DFT results

Cs2NaErF6 [Fm-3m] | DFT (r2SCAN) | wavenumber ν̃ of the most intense IR line: 166 cm^-1 | maximum IR mode intensity: 768 km/mol | sum of infrared (IR) band intensities: 1849 km/mol | highest polar LO phonon frequency: 432 cm^-1
cubic Cs2SiF6 [No. 225] | DFT (r2SCAN) | wavenumber ν̃ of the most intense IR line: 718 cm^-1 | maximum IR mode intensity: 1576 km/mol | sum of infrared (IR) band intensities: 2064 km/mol | highest polar LO phonon frequency: 773 cm^-1
trigonal HgAs2O6 [No. 162] | DFT (r2SCAN) | wavenumber ν̃ of the most intense IR line: 522 cm^-1 | maximum IR mode intensity: 3314 km/mol | sum of infrared (IR) band intensities: 6385 km/mol | highest polar LO phonon frequency: 751 cm^-1
tetragonal TaZrScO6 [No. 102] | DFT (r2SCAN) | wavenumber ν̃ of the most intense IR line: 269 cm^-1 | maximum IR mode intensity: 4710 km/mol | sum of infrared (IR) band intensities: 14040 km/mol | highest polar LO phonon frequency: 804 cm^-1
monoclinic Ni2CaO4 [No. 13] | r2SCAN+U and HSE06 | wavenumber ν̃ of the most intense IR line: 536 cm^-1 | maximum IR mode intensity: 422 km/mol | sum of infrared (IR) band intensities: 3544 km/mol | highest polar LO phonon frequency: 687 cm^-1
tetragonal RuZnSbO6 [No. 102] | r2SCAN and HSE06 | wavenumber ν̃ of the most intense IR line: 421 cm^-1 | maximum IR mode intensity: 3602 km/mol | sum of infrared (IR) band intensities: 12344 km/mol | highest polar LO phonon frequency: 792 cm^-1
monoclinic Mn4Sr7O13 [No. 14] | r2SCAN+U and HSE06 | wavenumber ν̃ of the most intense IR line: 470 cm^-1 | maximum IR mode intensity: 2299 km/mol | sum of infrared (IR) band intensities: 16013 km/mol | highest polar LO phonon frequency: 770 cm^-1
hexagonal Pt2NaSe3 [No. 186] | DFT (r2SCAN) | wavenumber ν̃ of the most intense IR line: 223 cm^-1 | maximum IR mode intensity: 92.8 km/mol | sum of infrared (IR) band intensities: 444 km/mol | highest polar LO phonon frequency: 229 cm^-1
rhombohedral ScGd3O6 [No. 148] | DFT-PBEsol | wavenumber ν̃ of the most intense IR line: 313 cm^-1 | maximum IR mode intensity: 2537 km/mol | sum of infrared (IR) band intensities: 9264 km/mol | highest polar LO phonon frequency: 606 cm^-1
Np(P2S6)2 [I41/a] | r2SCAN and PBEsol+U | wavenumber ν̃ of the most intense IR line: 546 cm^-1 | maximum IR mode intensity: 2129 km/mol | sum of infrared (IR) band intensities: 7764 km/mol | highest polar LO phonon frequency: 626 cm^-1
SrHCl [P4/nmm] | DFT (r2SCAN) | wavenumber ν̃ of the most intense IR line: 778 cm^-1 | maximum IR mode intensity: 1873 km/mol | sum of infrared (IR) band intensities: 2963 km/mol | highest polar LO phonon frequency: 1075 cm^-1
hexagonal MoWTe2Se2 [No. 187] | r2SCAN+rVV10 and r2SCAN | wavenumber ν̃ of the most intense IR line: 242 cm^-1 | maximum IR mode intensity: 295 km/mol | sum of infrared (IR) band intensities: 335 km/mol | highest polar LO phonon frequency: 297 cm^-1
InGaN2 [I-42d] | DFT (r2SCAN) | wavenumber ν̃ of the most intense IR line: 498 cm^-1 | maximum IR mode intensity: 2258 km/mol | sum of infrared (IR) band intensities: 3884 km/mol | highest polar LO phonon frequency: 670 cm^-1
hexagonal Mg3N2 [No. 194] | DFT (r2SCAN) | wavenumber ν̃ of the most intense IR line: 399 cm^-1 | maximum IR mode intensity: 1497 km/mol | sum of infrared (IR) band intensities: 3958 km/mol | highest polar LO phonon frequency: 731 cm^-1
monoclinic Sr6Sb2AsP [No. 14] | r2SCAN+rVV10 and r2SCAN | wavenumber ν̃ of the most intense IR line: 240 cm^-1 | maximum IR mode intensity: 418 km/mol | sum of infrared (IR) band intensities: 2801 km/mol | highest polar LO phonon frequency: 268 cm^-1
trigonal TaHfBiO6 [No. 163] | DFT (r2SCAN) | wavenumber ν̃ of the most intense IR line: 233 cm^-1 | maximum IR mode intensity: 2902 km/mol | sum of infrared (IR) band intensities: 13321 km/mol | highest polar LO phonon frequency: 676 cm^-1
rhombohedral TmPb2SbO6 [No. 148] | DFT (r2SCAN) | wavenumber ν̃ of the most intense IR line: 307 cm^-1 | maximum IR mode intensity: 2113 km/mol | sum of infrared (IR) band intensities: 9386 km/mol | highest polar LO phonon frequency: 683 cm^-1
tetragonal AlGaSb2 [No. 115] | r2SCAN+rVV10 and r2SCAN | wavenumber ν̃ of the most intense IR line: 314 cm^-1 | maximum IR mode intensity: 281 km/mol | sum of infrared (IR) band intensities: 608 km/mol | highest polar LO phonon frequency: 340 cm^-1
monoclinic CaSnP2O8 [No. 12] | DFT (r2SCAN) | wavenumber ν̃ of the most intense IR line: 937 cm^-1 | maximum IR mode intensity: 2364 km/mol | sum of infrared (IR) band intensities: 8704 km/mol | highest polar LO phonon frequency: 1233 cm^-1
tetragonal KIO4 [No. 88] | DFT (r2SCAN) | wavenumber ν̃ of the most intense IR line: 851 cm^-1 | maximum IR mode intensity: 583 km/mol | sum of infrared (IR) band intensities: 1512 km/mol | highest polar LO phonon frequency: 884 cm^-1
tetragonal MoCu2Te4 [No. 121] | r2SCAN+rVV10 and r2SCAN | wavenumber ν̃ of the most intense IR line: 276 cm^-1 | maximum IR mode intensity: 124 km/mol | sum of infrared (IR) band intensities: 182 km/mol | highest polar LO phonon frequency: 278 cm^-1
tetragonal VGaO4 [No. 82] | DFT (r2SCAN) | wavenumber ν̃ of the most intense IR line: 852 cm^-1 | maximum IR mode intensity: 3410 km/mol | sum of infrared (IR) band intensities: 5946 km/mol | highest polar LO phonon frequency: 1010 cm^-1
maricite MnNaPO4 [No. 62] | r2SCAN+U and HSE06 | wavenumber ν̃ of the most intense IR line: 1053 cm^-1 | maximum IR mode intensity: 779 km/mol | sum of infrared (IR) band intensities: 4274 km/mol | highest polar LO phonon frequency: 1143 cm^-1
monoclinic LiMnSO5H [No. 14] | r2SCAN+U and HSE06 | wavenumber ν̃ of the most intense IR line: 1106 cm^-1 | maximum IR mode intensity: 811 km/mol | sum of infrared (IR) band intensities: 5256 km/mol | highest polar LO phonon frequency: 3590 cm^-1
hexagonal V2Sr3O3S4 [No. 173] | r2SCAN+U and HSE06 | wavenumber ν̃ of the most intense IR line: 828 cm^-1 | maximum IR mode intensity: 1082 km/mol | sum of infrared (IR) band intensities: 6278 km/mol | highest polar LO phonon frequency: 862 cm^-1
KNd(SO4)2 [P-1] | DFT (r2SCAN) | wavenumber ν̃ of the most intense IR line: 1151 cm^-1 | maximum IR mode intensity: 1762 km/mol | sum of infrared (IR) band intensities: 7496 km/mol | highest polar LO phonon frequency: 1260 cm^-1
monoclinic MnBO3 [No. 15] | r2SCAN+U and HSE06 | wavenumber ν̃ of the most intense IR line: 1197 cm^-1 | maximum IR mode intensity: 1900 km/mol | sum of infrared (IR) band intensities: 5068 km/mol | highest polar LO phonon frequency: 1378 cm^-1
monoclinic V2SnO6 [No. 12] | r2SCAN+U and HSE06 | wavenumber ν̃ of the most intense IR line: 603 cm^-1 | maximum IR mode intensity: 4006 km/mol | sum of infrared (IR) band intensities: 15114 km/mol | highest polar LO phonon frequency: 933 cm^-1
monoclinic CrSO4F [No. 15] | r2SCAN+U and HSE06 | wavenumber ν̃ of the most intense IR line: 1101 cm^-1 | maximum IR mode intensity: 1825 km/mol | sum of infrared (IR) band intensities: 6284 km/mol | highest polar LO phonon frequency: 1270 cm^-1
cubic BeHg3Te4 [No. 215] | r2SCAN+rVV10 and r2SCAN | wavenumber ν̃ of the most intense IR line: 398 cm^-1 | maximum IR mode intensity: 792 km/mol | sum of infrared (IR) band intensities: 1577 km/mol | highest polar LO phonon frequency: 404 cm^-1
orthorhombic SnF2 | DFT (r2SCAN) | wavenumber ν̃ of the most intense IR line: 350 cm^-1 | maximum IR mode intensity: 244 km/mol | sum of infrared (IR) band intensities: 1227 km/mol | highest polar LO phonon frequency: 511 cm^-1
monoclinic Zn2Si2SbAs3 [No. 5] | DFT (r2SCAN) | wavenumber ν̃ of the most intense IR line: 383 cm^-1 | maximum IR mode intensity: 296 km/mol | sum of infrared (IR) band intensities: 1308 km/mol | highest polar LO phonon frequency: 392 cm^-1